* Mn2Co4SiGe (space group P4/mmm): r2SCAN cell volume 89.45 Å³, number of formula units Z 1
* tetragonal RuPtPdNi$_5$ (space group P4/mmm): LDA cell volume 92.74 Å³, number of formula units Z 1